DFT results

compound  space group  theory  remark  result
SSn  P4/nmm  r²SCAN+rVV10 shifted to the HSE06 gap  -  calculated offset of the absorption onset above the band gap 0.07 eV; threshold energy for direct absorption of 10 per micrometer 1.88 eV; α_direct at λ = 589 nm 17 per μm; maximum theoretical PV efficiency for a 0.5-micrometer-thick absorber (direct absorption only) 28.9 %
CoLa₃NiO₈Sr  Pm  r²SCAN+U shifted to the HSE06 gap  -  calculated offset of the absorption onset above the band gap 0.20 eV; threshold energy for direct absorption of 10 per micrometer 2.38 eV; α_direct at λ = 589 nm 0.00 per μm; maximum theoretical PV efficiency for a 0.5-micrometer-thick absorber (direct absorption only) 15.2 %
ordered Rb₀.₅Na₀.₅SnBr₃  R3  r²SCAN+rVV10 shifted to the HSE06 gap  -  calculated offset of the absorption onset above the band gap 0.08 eV; threshold energy for direct absorption of 10 per micrometer 2.93 eV; α_direct at λ = 589 nm 0.00 per μm; maximum theoretical PV efficiency for a 0.5-micrometer-thick absorber (direct absorption only) 14.4 %
N₆NpTh₃  R3̄  r²SCAN shifted to the HSE06 gap  -  calculated offset of the absorption onset above the band gap 0.23 eV; threshold energy for direct absorption of 10 per micrometer 3.05 eV; α_direct at λ = 589 nm 0.00 per μm; maximum theoretical PV efficiency for a 0.5-micrometer-thick absorber (direct absorption only) 6.8 %
Bi₁₇O₃₃W₃  P1  r²SCAN+U shifted to the HSE06 gap  -  calculated offset of the absorption onset above the band gap 0.29 eV; α_direct at λ = 589 nm 7.0 per μm; maximum theoretical PV efficiency for a 0.5-micrometer-thick absorber (direct absorption only) 27.3 %
CuF₉Pd₃  Cc  r²SCAN shifted to the HSE06 gap  -  calculated offset of the absorption onset above the band gap 0.02 eV; threshold energy for direct absorption of 10 per micrometer 2.52 eV; α_direct at λ = 589 nm 0.00 per μm; maximum theoretical PV efficiency for a 0.5-micrometer-thick absorber (direct absorption only) 12.0 %
BrCl₄Tl  C2/c  r²SCAN+rVV10 shifted to the HSE06 gap  -  calculated offset of the absorption onset above the band gap 0.29 eV; threshold energy for direct absorption of 10 per micrometer 3.20 eV; α_direct at λ = 589 nm 0.00 per μm; maximum theoretical PV efficiency for a 0.5-micrometer-thick absorber (direct absorption only) 4.8 %
Ba2HoPaSb4  P2/m  r²SCAN+rVV10 shifted to the HSE06 gap  4f levels left out  calculated offset of the absorption onset above the band gap 0.16 eV; threshold energy for direct absorption of 10 per micrometer 1.04 eV; α_direct at λ = 589 nm 38 per μm; maximum theoretical PV efficiency for a 0.5-micrometer-thick absorber (direct absorption only) 6.8 %
O₇Si₂TcYb  C2  r²SCAN shifted to the HSE06 gap  -  calculated offset of the absorption onset above the band gap 0.04 eV; threshold energy for direct absorption of 10 per micrometer 1.06 eV
AgCu₂F₈  I222  r²SCAN shifted to the HSE06 gap  -  calculated offset of the absorption onset above the band gap 0.00 eV; threshold energy for direct absorption of 10 per micrometer 2.32 eV; α_direct at λ = 589 nm 0.00 per μm; maximum theoretical PV efficiency for a 0.5-micrometer-thick absorber (direct absorption only) 18.4 %
Rb₂Re₃S₆  C2/c  r²SCAN shifted to the HSE06 gap  -  calculated offset of the absorption onset above the band gap 0.23 eV; threshold energy for direct absorption of 10 per micrometer 2.76 eV; α_direct at λ = 589 nm 0.00 per μm; maximum theoretical PV efficiency for a 0.5-micrometer-thick absorber (direct absorption only) 13.8 %
Na2GaTiCl6  P1  r²SCAN+U+rVV10 shifted to the HSE06 gap  -  calculated offset of the absorption onset above the band gap 0.22 eV; threshold energy for direct absorption of 10 per micrometer 3.89 eV; α_direct at λ = 589 nm 0.00 per μm; maximum theoretical PV efficiency for a 0.5-micrometer-thick absorber (direct absorption only) 7.8 %
Br₆H₂Mo  P1̄  r²SCAN+U+rVV10 shifted to the HSE06 gap  -  calculated offset of the absorption onset above the band gap 0.61 eV; threshold energy for direct absorption of 10 per micrometer 1.99 eV; α_direct at λ = 589 nm 13 per μm; maximum theoretical PV efficiency for a 0.5-micrometer-thick absorber (direct absorption only) 11.2 %
Hg₂Rb₂STe₂  C2/m  r²SCAN+rVV10 shifted to the HSE06 gap  -  calculated offset of the absorption onset above the band gap 0.29 eV; threshold energy for direct absorption of 10 per micrometer 1.76 eV; α_direct at λ = 589 nm 14 per μm; maximum theoretical PV efficiency for a 0.5-micrometer-thick absorber (direct absorption only) 23.8 %
N₂NpRb  C2/m  r²SCAN shifted to the HSE06 gap  -  calculated offset of the absorption onset above the band gap 0.03 eV; threshold energy for direct absorption of 10 per micrometer 2.46 eV; α_direct at λ = 589 nm 0.00 per μm; maximum theoretical PV efficiency for a 0.5-micrometer-thick absorber (direct absorption only) 19.3 %
GeI₆Pb₂  R3̄m  r²SCAN shifted to the HSE06 gap+SOC  -  calculated offset of the absorption onset above the band gap 0.07 eV; threshold energy for direct absorption of 10 per micrometer 2.80 eV; α_direct at λ = 589 nm 0.00 per μm; maximum theoretical PV efficiency for a 0.5-micrometer-thick absorber (direct absorption only) 16.9 %
C₂₀H₁₈O₈  P1̄  r²SCAN+rVV10 shifted to the HSE06 gap  -  calculated offset of the absorption onset above the band gap 0.06 eV; threshold energy for direct absorption of 10 per micrometer 1.38 eV; maximum theoretical PV efficiency for a 0.5-micrometer-thick absorber (direct absorption only) 31.5 %
C40H16Br2N8O2  C2  r²SCAN+rVV10 shifted to the HSE06 gap  -  calculated offset of the absorption onset above the band gap 0.09 eV; maximum theoretical PV efficiency for a 0.5-micrometer-thick absorber (direct absorption only) 19.0 %
CsBeP  C2/m  r²SCAN+rVV10 shifted to the HSE06 gap  -  calculated offset of the absorption onset above the band gap 0.32 eV; threshold energy for direct absorption of 10 per micrometer 2.93 eV; α_direct at λ = 589 nm 0.00 per μm; maximum theoretical PV efficiency for a 0.5-micrometer-thick absorber (direct absorption only) 6.1 %
I₁₂La₆NaOs  R3̄  r²SCAN+rVV10 shifted to the HSE06 gap  -  calculated offset of the absorption onset above the band gap 0.00 eV; threshold energy for direct absorption of 10 per micrometer 1.18 eV; α_direct at λ = 589 nm 6.0 per μm; maximum theoretical PV efficiency for a 0.5-micrometer-thick absorber (direct absorption only) 20.4 %
EuBr₃·6H₂O  P2/c  r²SCAN+rVV10 shifted to the HSE06 gap  -  calculated offset of the absorption onset above the band gap 0.02 eV; threshold energy for direct absorption of 10 per micrometer 2.36 eV; α_direct at λ = 589 nm 0.00 per μm; maximum theoretical PV efficiency for a 0.5-micrometer-thick absorber (direct absorption only) 17.4 %
Cu₅Mn₂O₁₈P₄  C2  r²SCAN+U shifted to the HSE06 gap  -  calculated offset of the absorption onset above the band gap 0.13 eV; threshold energy for direct absorption of 10 per micrometer 2.92 eV; α_direct at λ = 589 nm 0.00 per μm; maximum theoretical PV efficiency for a 0.5-micrometer-thick absorber (direct absorption only) 12.0 %
HfMg₂S₄  P4₁22  r²SCAN shifted to the HSE06 gap  -  calculated offset of the absorption onset above the band gap 0.53 eV; threshold energy for direct absorption of 10 per micrometer 3.70 eV; α_direct at λ = 589 nm 0.00 per μm; maximum theoretical PV efficiency for a 0.5-micrometer-thick absorber (direct absorption only) 3.1 %
BaMnSbF  P4/nmm  r²SCAN+rVV10 shifted to the HSE06 gap  -  calculated offset of the absorption onset above the band gap 0.01 eV; threshold energy for direct absorption of 10 per micrometer 2.43 eV; α_direct at λ = 589 nm 3.7 per μm; maximum theoretical PV efficiency for a 0.5-micrometer-thick absorber (direct absorption only) 30.4 %
Ce₂Rb₃Se₆Tl  C2/m  r²SCAN+rVV10 shifted to the HSE06 gap  -  calculated offset of the absorption onset above the band gap 0.16 eV; threshold energy for direct absorption of 10 per micrometer 1.83 eV; α_direct at λ = 589 nm 14 per μm; maximum theoretical PV efficiency for a 0.5-micrometer-thick absorber (direct absorption only) 27.4 %
Cl₃HoTb  C2/m  r²SCAN+rVV10 shifted to the HSE06 gap  4f levels left out  calculated offset of the absorption onset above the band gap 0.16 eV; threshold energy for direct absorption of 10 per micrometer 1.55 eV; α_direct at λ = 589 nm 26 per μm; maximum theoretical PV efficiency for a 0.5-micrometer-thick absorber (direct absorption only) 28.7 %
CrLi₂O₄V  P2/m  r²SCAN+U shifted to the HSE06 gap  -  calculated offset of the absorption onset above the band gap 0.54 eV; threshold energy for direct absorption of 10 per micrometer 3.05 eV; α_direct at λ = 589 nm 0.00 per μm; maximum theoretical PV efficiency for a 0.5-micrometer-thick absorber (direct absorption only) 3.0 %
Cl₉Cu₂K₃Mg  P3̄m1  r²SCAN shifted to the HSE06 gap  -  calculated offset of the absorption onset above the band gap 0.00 eV; threshold energy for direct absorption of 10 per micrometer 1.29 eV; α_direct at λ = 589 nm 38 per μm; maximum theoretical PV efficiency for a 0.5-micrometer-thick absorber (direct absorption only) 32.0 %
C₁₆H₁₁NO  P1̄  r²SCAN+rVV10 shifted to the HSE06 gap  -  calculated offset of the absorption onset above the band gap 0.07 eV; threshold energy for direct absorption of 10 per micrometer 3.01 eV; α_direct at λ = 589 nm 0.00 per μm; maximum theoretical PV efficiency for a 0.5-micrometer-thick absorber (direct absorption only) 5.3 %
TlMnCrO6  C2  r²SCAN+U shifted to the HSE06 gap  -  calculated offset of the absorption onset above the band gap 0.08 eV; threshold energy for direct absorption of 10 per micrometer 1.41 eV; α_direct at λ = 589 nm 36 per μm; maximum theoretical PV efficiency for a 0.5-micrometer-thick absorber (direct absorption only) 31.1 %
ZnGaAlTe2Se2  C2  r²SCAN+rVV10 shifted to the HSE06 gap  -  calculated offset of the absorption onset above the band gap 0.29 eV; threshold energy for direct absorption of 10 per micrometer 2.85 eV; α_direct at λ = 589 nm 0.00 per μm; maximum theoretical PV efficiency for a 0.5-micrometer-thick absorber (direct absorption only) 12.2 %
K₂PdSTe  Imm2  r²SCAN+rVV10 shifted to the HSE06 gap  -  calculated offset of the absorption onset above the band gap 0.86 eV; threshold energy for direct absorption of 10 per micrometer 2.53 eV; α_direct at λ = 589 nm 0.00 per μm; maximum theoretical PV efficiency for a 0.5-micrometer-thick absorber (direct absorption only) 8.5 %